Calculated properties

formula & space group & functional & refractive index approximately perpendicular to (001) at a wavelength of 589 nm & refractive index at 589 nm in a direction 6° from the a axis & refractive index along the b axis at 589 nm \\
\hline
K$_2$YPuO$_4$ & P2/m, #10 & r²SCAN shifted to the HSE06 gap & 1.85 & 2.00 & 2.07 \\